compound	space group	method	remark	result
cubic IrBe4Al	F-43m, no. 216	r2SCAN	-	unit cell volume 226.1 Å³; number of formula units Z 4
rhombohedral InAl3O6	R3, no. 146	PBE	-	unit cell volume (hexagonal axes) 292.2 Å³; number of formula units Z 3; volume per atom 9.740 Å³
m-hafnium dioxide	-	PBE	-	unit cell volume (Z = 4) 141.5 Å³; volume per atom 11.79 Å³
trigonal AlB2P2Sb	P3m1, no. 156	HSE06	-	unit cell volume 99.93 Å³; number of formula units Z 1
trigonal Ba3AsPO2Se6	P3m1, no. 156	MS1	-	unit cell volume (13 atoms) 384.1 Å³
rhombohedral Sc3Ag3VSe8	R-3m, no. 166	PET-OMat-S (machine-learned potential)	-	unit cell volume (hexagonal axes) 1040 Å³; number of atoms in the cell 45
Heusler FeCo2Ga	-	HISS	doubtful	unit cell volume (Z = 4) 198.5 Å³
tetragonal zirconium(IV) selenide (ZrSe2)	P4_2/nmc, no. 137	GFN1-xTB (tight binding)	-	unit cell volume (Z = 2) 142.9 Å³
hexagonal HfAgSn	P6_3mc, no. 186	r2SCAN	-	unit cell volume 121.5 Å³; number of formula units Z 2
SrRhAs	P213	r2SCAN	-	unit cell volume 278.5 Å³; number of formula units Z 4; volume per atom 23.21 Å³
orthorhombic Ti2CSi	Pmn2_1, no. 31	PBE	-	unit cell volume 98.95 Å³; number of atoms in the cell 8
trigonal Mg2Ga2S3Te2	P-3m1, no. 164	rev-vdW-DF2	-	unit cell volume (9 atoms) 216.8 Å³
cubic In3GaP4	P-43m, no. 215	r2SCAN	-	unit cell volume 194.3 Å³; number of formula units Z 1
rhombohedral MnZnTe2	R3m, no. 160	LDA	not the ground state	unit cell volume (hexagonal axes, Z = 3) 334.7 Å³
rhombohedral Ti2SnN	R-3m, no. 166	HISS	-	unit cell volume (hexagonal axes) 172.5 Å³; number of formula units Z 3
triclinic Pd15CuBeBi7	P1, no. 1	r2SCAN	-	unit cell volume (24 atoms) 430.1 Å³